Calculated properties

NiPt3Al2 (Cmmm) / DFT (r2SCAN) / states at the Fermi level per eV per atom of its element (Ni 3d) 0.89 / states at the Fermi level per eV per atom of its element (Pt 5d) 0.27 / states at the Fermi level per eV per atom of its element (Al 3p) 0.13